Within r2SCAN+rVV10, chromium(III) telluride (R-3) is found to have a conventional cell volume (hexagonal axes, Z = 6) of 754.5 Å³.

Within DFT (LDA), manganese tungsten carbide (MnWC2) (P6_3/mmc) is found to have a conventional cell volume of 71.88 Å³ and a number of formula units Z of 2.

calcium magnesium copper germanide (CaMgCu2Ge2) (P-3m1) was studied in DFT-r2SCAN, where its conventional cell volume equals 106.2 Å³ and its number of formula units Z equals 1.

Within HISS, VCo3Ga4 (P4/mmm) is found to have a conventional cell volume of 94.35 Å³, a number of atoms in the cell of 8 and a volume per atom of 11.79 Å³.

Within MACE-MPA-0 (machine-learned potential), TiSn3S8 (R-3m) is found to have a conventional cell volume (hexagonal axes) of 825.1 Å³, a number of formula units Z of 3 and a volume per atom of 22.92 Å³.

Within DFT-PBEsol, BaAu2AgGa (I-4m2) is found to have a conventional cell volume (Z = 2) of 230.6 Å³.

Within r2SCAN+U, lanthanum nickel cobalt oxide (La16Ni7CoO32) (P2/m) is found to have a conventional cell volume of 767.8 Å³ and a number of atoms in the cell of 56.

YLuAu6 (Pmm2) was studied in DFT-PBEsol, where its conventional cell volume (8 atoms) equals 150.4 Å³.

the Nb-W compound Nb2W3 (R-3m) was studied in DFT-PBEsol, where its conventional cell volume (hexagonal axes, Z = 3) equals 244.2 Å³.

Within r2SCAN+U, lanthanum nickel plutonium oxide (LaNiPuO6) (P-31c) is found to have a conventional cell volume of 255.4 Å³, a number of formula units Z of 2 and a volume per atom of 14.19 Å³.

rubidium oxide (Pnma) was studied in DFT-PBEsol, where its conventional cell volume (Z = 4) equals 281.9 Å³ and its volume per atom equals 23.49 Å³.

niobium vanadium germanide (NbV2Ge) (Ama2) was studied in DFT-r2SCAN, where its conventional cell volume equals 233.6 Å³ and its number of atoms in the cell equals 16.

Within MACE-MPA-0 (machine-learned potential), the V-Mn compound V7Mn (I4/mmm) is found to have a conventional cell volume (Z = 2) of 207.1 Å³ and a volume per atom of 12.94 Å³.

Within BEEF-vdW, Hg4Zn2Se5Te (P3m1) is found to have a conventional cell volume of 363.1 Å³ and a number of atoms in the cell of 12.

Within AM05, B2PN (R3m) is found to have a conventional cell volume (hexagonal axes, 12 atoms) of 105.5 Å³.

the Pt-Pd-Ni compound PtPdNi2 (I4/mmm) was studied in DFT-PBE, where its conventional cell volume equals 106.4 Å³, its number of formula units Z equals 2 and its volume per atom equals 13.30 Å³.